{"compound": "C10H10Br2O2", "space_group": "Cc, No. 9", "method": "r2SCAN+rVV10", "average QTAIM charge of C [e]": 0.20, "average QTAIM charge of H [e]": 0.04, "average QTAIM charge of O [e]": -1.14, "average QTAIM charge of Br [e]": -0.02}
{"compound": "MgPd7As2Te2", "space_group": "I4/mmm, No. 139", "method": "r²SCAN", "imaginary part of the interband dielectric function at 3 eV": 8.7, "imaginary part of the interband dielectric function at 5 eV": 4.0}
{"compound": "Li2C2N8·2H2O", "space_group": "P-1", "method": "r2SCAN+rVV10", "E_above_hull [meV per atom]": 181, "cohesive energy [eV per atom]": 4.48, "density ρ [g/cm^3]": 1.75}
{"compound": "K2UI4Br2", "space_group": "C2/m, No. 12", "method": "r2SCAN+U", "effective mass of holes at 13° to the bc-plane normal [m₀]": 2.6, "effective hole mass parallel to b [m₀]": 5.9, "hole band mass in a direction inclined at 13° to [001] [m₀]": 13}
{"compound": "Ta3Nb3Mo2WMn3", "space_group": "Imm2, No. 44", "method": "GGA-PBEsol", "bulk modulus [GPa]": 242}
{"compound": "BaTiOF4", "space_group": "Pbcm, No. 57", "method": "r²SCAN", "isochoric specific heat capacity (298 K) [J g⁻¹ K⁻¹]": 0.523}
{"compound": "La2S3", "space_group": "Pnma", "system": "Sm on La's site, site 4c at 0.26 0.25 0.96", "method": "r2SCAN+rVV10 with HSE06 band edges", "remark": "4f levels left out", "(+/0) CTL above the VBM [eV]": 0.13, "(+/0) CTL below the CBM [eV]": 1.59}
{"compound": "C10H8O2", "space_group": "P21, No. 4", "method": "r2SCAN+rVV10", "E_above_hull [meV per atom]": 183, "cohesive energy [eV per atom]": 5.28, "density ρ [g/cm^3]": 1.48}
{"compound": "tetragonal TiAlN2(001) [rock salt (100)]/tetragonal Ca4Sb2O(001) stack", "method": "r2SCAN+rVV10", "smallest cross-interface atomic separation [angstrom]": 2.51, "interfacial dipole shift [eV]": -0.85}
{"compound": "BaLaAuTeSe2", "space_group": "Cmcm, No. 63", "system": "vanadium dopant on a La site", "method": "HSE", "(0/−) CTL above the VBM [eV]": 0.43, "(0/−) CTL below the CBM [eV]": 1.33}
{"compound": "Ba4Zr3TiO12", "space_group": "I4mm", "system": "O migration by the vacancy mechanism, charge: -2, path: the easiest that leads in all three directions", "method": "r2SCAN on a learned potential's paths", "migration energy for three-dimensional diffusion [eV]": 1.33}
{"compound": "Fe2Rh6Pd", "space_group": "C2/m, No. 12", "method": "r²SCAN", "highest spin moment in any atom-centred sphere [μ_B]": 3.36}
{"compound": "body-centered cubic K(110) on top of antifluorite Be2C(111)", "method": "r2SCAN+rVV10 with HSE06 band edges", "remark": "this method failed a lab check: a barrier's change between two metals on one substrate", "Schottky barrier to the conduction band [eV]": 0.0973, "Schottky barrier to the valence band [eV]": 1.81}
{"compound": "amorphous Si31K4.6O64.3", "method": "r2SCAN+rVV10", "remark": "a learned potential made the glass; this method failed its lab check; its conductivities tend to be low", "Allen-Feldman thermal conductivity at room temperature [W/mK]": 0.806, "thermal diffusivity κ/(ρc) at room temperature [mm²/s]": 0.500}
{"compound": "CoO2", "space_group": "C2/m, No. 12", "method": "spin-polarised G0W0@HSE06 (with PBEsol+U's spin-orbit coupling added)", "exchange splitting of the conduction band minimum from G0W0 on top of HSE06 including spin-orbit coupling [eV]": 0.00, "SOC-corrected G₀W₀ bandgap (HSE06 starting point) [eV]": 1.99, "separation between the CBM and the lowest empty d state in spin-orbit-corrected one-shot GW starting from HSE06 [eV]": 0.00}
{"compound": "GaSb/InP0.125As0.875, (001) orientation, at the in-plane lattice constant of GaSb", "method": "HSE06 + spin-orbit coupling", "CBO (InP0.125As0.875 − GaSb) [eV]": -0.828, "VBO (GaSb − InP0.125As0.875) [eV]": 0.583, "calculated energy gap of GaSb [eV]": 0.589, "calculated energy gap of InP0.125As0.875 [eV]": 0.344}
{"compound": "NH4Zn(HPO4)(H2PO4)", "space_group": "P21/c, No. 14", "method": "r2SCAN + spin-orbit coupling", "spin-orbit-induced spin splitting in the valence band [meV]": 0.00, "linear-in-k valence-band spin-splitting parameter [eV Å]": 0.00, "spin-splitting energy ΔE (CB) [meV]": 0.00, "spin-splitting strength α in the conduction band [eV Å]": 0.00}
{"compound": "AgZnAl", "space_group": "P3m1, No. 156", "method": "r²SCAN", "Vzz(Al) [×10²¹ V/m²]": -0.77, "(Vxx − Vyy)/Vzz at the Al site": 0.00, "absolute value of the nuclear quadrupole coupling constant of aluminum [MHz]": 2.74, "frequency of the uppermost Al NQR line [MHz]": 0.822}
{"compound": "Na3TlRh2O6", "space_group": "C2/m, No. 12", "method": "r²SCAN", "hole mass 2° off the a-axis [m₀]": 2.5, "effective hole mass parallel to b [m₀]": 3.0, "hole effective mass at 2° from the c* axis [m₀]": 13}
{"compound": "CaPd3Sn2", "space_group": "Pnma, No. 62", "method": "r²SCAN", "average QTAIM charge of Ca [e]": 1.41, "average QTAIM charge of Pd [e]": -0.70, "average QTAIM charge of Sn [e]": 0.35}
{"compound": "ZnGeAsP", "space_group": "I212121, No. 24", "method": "r²SCAN", "r2SCAN band gap without spin-orbit coupling [eV]": 1.19}
{"compound": "Mg2FeSbO6", "space_group": "R3, No. 146", "method": "r2SCAN+U", "average volume per atom [A^3/atom]": 11}
{"compound": "face-centered cubic Pd(110)/orthorhombic InGaN2(100) [wurtzite (11-20)] stack", "method": "r2SCAN+rVV10", "remark": "this method failed a lab check: work of separation", "work of separation (WoS) [J/m²]": 2.47}
{"compound": "LaCoRhGa2", "space_group": "P21/m, No. 11", "method": "r²SCAN", "elastic tensor component C11 [GPa]": 164, "elastic tensor component C12 [GPa]": 68.2, "elastic tensor component C13 [GPa]": 86.9, "elastic tensor component C22 [GPa]": 152, "elastic tensor component C23 [GPa]": 59.4, "elastic tensor component C33 [GPa]": 130}
{"compound": "Al2SiO5", "space_group": "Pm, No. 6", "method": "r2SCAN + spin-orbit coupling", "spin-orbit-induced spin splitting in the valence band [meV]": 0.00, "spin-splitting energy ΔE (CB) [meV]": 0.00}
{"compound": "Ge(SO3)2", "space_group": "P21/c, No. 14", "method": "r2SCAN shifted to the HSE06 gap", "long-wavelength limit of the optical refractive index n∞": 1.75, "ε_inf": 3.06, "refractive index at 589 nm": 1.77, "static electronic birefringence": 0.076, "birefringence Δn at 589 nm": 0.081, "reciprocal dispersive power": 48}
{"compound": "Sc5Ge3", "space_group": "P63/mcm, No. 193", "method": "r²SCAN", "number of interstitial electrons per formula unit": 0.20}
{"compound": "Mg3Hg3Se4Te2", "space_group": "P3m1, No. 156", "system": "pressure: 1 GPa", "method": "HSE", "calculated smallest valence-to-conduction band gap at the same k-point [eV]": 0.399}
{"compound": "tungstenite (WS2)", "space_group": "P63/mmc, No. 194", "system": "point defect Hf_W", "method": "DD-RSH-CAM", "ZPL energy for hole capture by the -2 charge state [eV]": 0.90, "relaxation energy for hole capture in charge state -2 [eV]": 0.02, "PL peak position for radiative hole capture by the -2 charge state [eV]": 0.89, "emission linewidth at room temperature for hole capture by the -2 charge state [eV]": 0.07}
{"compound": "Na2PaUSe4", "space_group": "P2/m, No. 10", "method": "r2SCAN+rVV10", "magnetic moment per atom [Bohr magnetons per atom]": 0.0}
{"compound": "ZnBe3O4", "space_group": "I-42m", "method": "AFQMC on cohesion (with the RPA's size correction)", "AFQMC cohesive energy [eV per atom]": 5.50, "fraction of the cohesive energy due to electron correlation [%]": 27}
{"compound": "double perovskite Sr2MgOsO6", "method": "r²SCAN", "density ρ [g/cm^3]": 6.61, "formation energy with respect to competing phases [meV per atom]": -50, "cohesive energy [eV per atom]": 5.50, "N(EF) [per eV per atom]": 0.34}